First-principles data

CuMnSeS (R3m) was studied in r²SCAN, where its Cu 3d projected DOS at the Fermi level (states/eV per Cu atom) equals 0.53, its Mn 3d projected DOS at the Fermi level (states/eV per Mn atom) equals 0.26, its Se 4p projected DOS at the Fermi level (states/eV per Se atom) equals 0.79 and its S 3p projected DOS at the Fermi level (states/eV per S atom) equals 0.29.
KTlGa2Te3 (P2/m) was studied in r2SCAN+rVV10, where its crystallographic density Dx equals 5.44 g/cc, its formation energy ΔEcp relative to the most competing phases equals 19 meV atom⁻¹ and its cohesive energy equals 3.01 eV atom⁻¹.
TaWCo6 (I4mm) was studied in rSCAN, where its D(E) averaged from about 0.2 eV below to about 0.2 eV above EF equals 0.864 states/eV per atom.
Heusler Ni2TaAl was studied in revTPSS, where its crystallographic density Dx equals 10.44 g/cc and its Fermi-level density of states equals 0.53 per eV per atom.
CaHgBr2 (R-3m) was studied in r²SCAN, where its wavenumber of the lowest-lying optical phonon at the Brillouin zone centre (negative if imaginary) equals 15.91 cm-1, its orientationally averaged electronic relative permittivity εr,∞ equals 3.265, its direction-averaged n(0) equals 1.807 and its birefringence (ne − no) equals -0.061.
Within r2SCAN+rVV10 with HSE06 band edges, a tetragonal ZrH2(101) contact on cubic CdF2(111) (remark: this method failed a lab check: a barrier's change between two metals on one substrate) is found to have a φBn of -0.00949 eV and a φBp of 5.23 eV.
DyAgSe2 (I4_1md) was studied in a search for surface states (r2SCAN) (remark: a learned potential puts a cut that couldn't be used 0.10 J/m² lower; the crystal distorts in a learned potential; 4f levels left out), where its computed in-gap extent of unoccupied surface states below the bulk CBM equals 0.12 eV, its computed intrusion of filled surface bands into the bulk gap equals 0.00 eV and its computed part of the energy gap Eg taken up by surface states equals 0.12 eV.
Within r²SCAN, PdPt2Ag (P4/mmm) is found to have an unscreened plasma energy of the conduction electrons of 6.64 eV, a smallest principal value of unscreened ħω_p of 6.11 eV, a localized surface plasmon resonance quality factor −ε1/ε2 at 633 nm of 0.91, a solar-weighted absorptance of an optically thick sample of 24 %, a VLT (10 nm film) of 22 % and a hyperbolic window width of 0.00 eV.
Within HSE06 + spin-orbit coupling, positive charge carriers (holes) in CuZn2AlTe4 (I-42m) is found to have a peak thermoelectric power factor per relaxation time at room temperature of 5.7 ×10¹⁰ W/(m K² s), a peak thermoelectric power factor per relaxation time at 600 K of 17 ×10¹⁰ W/(m K² s) and a peak thermoelectric power factor per relaxation time at 900 K of 34 ×10¹⁰ W/(m K² s).
Hf4CuSi4 (C2/m) was studied in r²SCAN, where its single-crystal elastic constant C46 equals 2.6 GPa.
Sr2InOsO6 (P2_1/c) was studied in HSE06, where its computed electronic band gap equals 2.50 eV.
Cs3Pr2TmS6 (C2/m) was studied in HSE06 (remark: 4f levels left out), where its computed smallest direct band-gap energy Eg,dir equals 3.27 eV.
A missing Si atom in garnet-type Ca3In2Si3O12 was studied in r2SCAN with HSE06 band edges (remark: further charges may be stable), where its N_unpaired (q = +3) equals 1, its N_unpaired (q = +2) equals 0.00, its N_unpaired (q = +1) equals 1, its N_unpaired (q = 0) equals 0.00, its N_unpaired (q = -3) equals 1 and its N_unpaired (q = -4) equals 0.00.
In2Se (P-3m1) was studied in LDA (remark: doubtful: it includes the strain energy of another functional's geometry), where its E_form equals -0.32 eV atom⁻¹.
Na2Mn2Br7 (C2/m) was studied in r2SCAN+U+rVV10, where its conduction-band effective mass equals 1.10 m₀.
HfNbAg (P4/nmm) was studied in PBEsol+DMFT, where its highest long-lived on-site d-electron moment in the paramagnetic (PM) phase equals 0.089 μ_B, its largest instantaneous d-electron local moment equals 1.740 μ_B and its m*/m_band equals 1.062.
Within HSE06, a complex of a missing Zn atom and a N atom occupying a Se lattice site in ZnSe (remark: N_Se–v_Zn can rearrange into a lower defect) is found to have a pairing energy for N_Se^{-} + v_Zn^{-} ⇌ (N_Se–v_Zn)^{2-} (isolated defects minus complex) of 0.10 eV and a pairing energy for N_Se^{-} + v_Zn^{2-} ⇌ (N_Se–v_Zn)^{3-} (isolated defects minus complex) of -1.61 eV.
Within AM05, ScV2 (P6/mmm) is found to have a D(E) averaged from about 0.2 eV below to about 0.2 eV above EF of 1.063 states/eV per atom and a mean carrier speed at the Fermi energy of 2.637 10⁵ m/s.
In the lab, Co3Si (phase not stated) shows a band gap of 0 eV (metallic, no gap). Co3Si (Pm-3m) was studied in SCAN, where its computed electronic band gap equals 0.00 eV.
Within PBEsol, Ti4O5 (I4/m) is found to have a bulk modulus K of 220 GPa.
Ni4TlPb4Bi8 (Pm) was studied in r²SCAN, where its cell volume per atom equals 28.7 A^3/atom.
Cs2Np2SnSe6 (C2/m) was studied in r2SCAN+rVV10, where its net magnetic moment μ equals 0.00 μ_B/atom.
Within r²SCAN, Sc3Hf5N8 (R-3m) is found to have a single-crystal elastic constant C11 of 498 GPa, a single-crystal elastic constant C12 of 125 GPa, a single-crystal elastic constant C13 of 140 GPa, a single-crystal elastic constant C33 of 482 GPa, a single-crystal elastic constant C44 of 198 GPa and a single-crystal elastic constant C14 of -17.9 GPa.
LaScPd2Sn2 (P-3m1) was studied in r²SCAN, where its computed electronic band gap equals 0.00 eV.